crystal; symmetry; case; method; remark; result
TbPO4; I41/amd; electrons; r2SCAN with spin–orbit coupling; -; "Seebeck coefficient at 600 K (doping 1e+18 per cm³) -763 μV/K; Seebeck coefficient at 600 K (doping 1e+19 per cm³) -565 μV/K; Seebeck coefficient at 600 K (doping 1e+20 per cm³) -368 μV/K; Seebeck coefficient at 600 K (doping 1e+21 per cm³) -180 μV/K"
orthorhombic Ag₄LaSi₂; Cmmm, no. 65; -; r2SCAN; -; bulk modulus 97 GPa
Ba3Te4O11; P-1; electrons; r2SCAN with spin–orbit coupling; -; "Seebeck coefficient at 600 K (doping 1e+18 per cm³) -677 μV/K; Seebeck coefficient at 600 K (doping 1e+19 per cm³) -478 μV/K; Seebeck coefficient at 600 K (doping 1e+20 per cm³) -279 μV/K; Seebeck coefficient at 600 K (doping 1e+21 per cm³) -73 μV/K"
orthorhombic CuPd₆Ti₂; Fmmm, no. 69; -; r2SCAN; -; "unscreened plasma energy of free electrons 3.18 eV; least unscreened plasma energy over polarisations 2.61 eV; lowest plasmon 9.20 eV; sunlight absorbed by an opaque piece 40 %; daylight through a 10 nm film 16 %; width of hyperbolic range 0.00 eV"
trigonal Cu₅In; P3̄m1, no. 164; -; PBEsol; -; density of states within about 0.2 eV of the Fermi level 0.281 states/eV per atom
Cu3Au-type InLa₃; -; -; r2SCAN; -; "absorption of a small sphere in water (400 to 700 nm) 18 μm²/μm³; absorption of a small sphere in water (700 to 1350 nm) 3.9 μm²/μm³"
rhombohedral Al₂Cr₃CuSe₈; R3m, no. 160; -; r2SCAN; -; "hole mass (in the ab plane) 1.0 m_e; hole mass (along c) 2.1 m_e"
trigonal SnI₂ (stannous iodide); P3m1, no. 156; -; LDA; -; lowest optical phonon at the zone centre (negative if imaginary) 19.35 cm⁻¹
CuCd2(PO4)2; P-1; -; r2SCAN; -; isochoric specific heat at 298 K 0.465 J/(g K)
orthorhombic Pt₅Ti₃; Ibam, no. 72; -; r2SCAN; -; "plasma frequency 2.58 eV; rms Fermi velocity 2.55 ×10⁵ m/s; resistivity times mean free path 20.9 ×10⁻¹⁶ Ω m²; lowest plasma frequency 2.27 eV; highest plasma frequency 2.91 eV; resistivity times mean free path along best axis 16.5 ×10⁻¹⁶ Ω m²"
monoclinic Dy₂O₅V; P2₁/c, no. 14; -; r2SCAN+U; -; "largest spin moment within a sphere without 4f moments 0.71 μB; best other order less best altermagnet -1.6 meV per magnetic atom"
triclinic CaMnP₂O₇ (calcium manganese diphosphate); P1̄, no. 2; -; r2SCAN+U; without LO-TO splitting; highest zone-center phonon 1170 cm-1
orthorhombic MgSb₂Sr₂; Cmc2₁, no. 36; under uniaxial strain of -2.4% in the [001] direction, other dimensions fixed; r2SCAN+SOC; -; calculated band gap 0.97 eV
BiMn2O5; Pbam; -; RPBE; -; "isotropic shear modulus 61.3 GPa; isotropic Young's modulus 155 GPa; isotropic Poisson's ratio 0.264; elastic constant C11 122 GPa; elastic constant C12 83.3 GPa; elastic constant C13 54.1 GPa"
Ba3PtGe3; C2/m; -; r2SCAN; -; "nearest neighbours (Pt–Ge) 2.51 Å; nearest neighbours (Ge–Ge) 2.64 Å; nearest neighbours (Ba–Ge) 3.31 Å"
rhombohedral CoF₆Ru; R3̄, no. 148; under 3 GPa pressure; SCAN+rVV10; -; "density of states within about 0.2 eV of the Fermi level 0.808 states/eV per atom; spin polarisation near the Fermi level -100 %; largest spin moment on one atom 2.823 μB"
hexagonal BFe₆GaIn; P6̄, no. 174; ferromagnetically ordered; r2SCAN+rVV10; -; volume 12.4 Å³/atom
monoclinic AgCmS₂; P2₁/c, no. 14; -; r2SCAN; -; volume 21.3 Å³/atom
rhombohedral CuGa₂LaPd₄; R3̄m, no. 166; -; r2SCAN; -; "permittivity at 633 nm (ε1) -8.9; permittivity at 633 nm (ε2) 12"
tetragonal FeNb₄Ta₅ (100); P4/mmm, no. 123; outermost layer Nb₄Fe, subsurface 5 Ta; r2SCAN; -; work function 3.56 eV
orthorhombic CsO₄Pd₂Rb; Amm2, no. 38; -; r2SCAN; -; "electrons per atom (filled shells, O 2p) 4.9; band centre from the Fermi level (filled shells, O 2p) -3.03 eV"
MoO(OH); P21/m; -; HSE06; -; calculated least direct gap 2.91 eV
tetragonal Ag₉In₂Zn; P4/mmm, no. 123; -; r2SCAN; -; "reflectance (450 nm) 73 %; reflectance (550 nm) 83 %; reflectance (633 nm) 87 %; reflectance (650 nm) 87 %"
cubic CuGaIn; F4̄3m, no. 216; -; r2SCAN; -; "unscreened plasma energy of free electrons 8.70 eV; lowest plasmon 12.94 eV; sunlight absorbed by an opaque piece 21 %; daylight through a 10 nm film 9 %; mean interband ε2 from 800 to 2500 nm 24"